Simulation summary

At the r2SCAN meta-GGA level, CaPd₄In₃ in #123 shows an avg. Bader charge (Ca) of 1.35 e, an avg. Bader charge (Pd) of -0.71 e and an avg. Bader charge (In) of 0.50 e.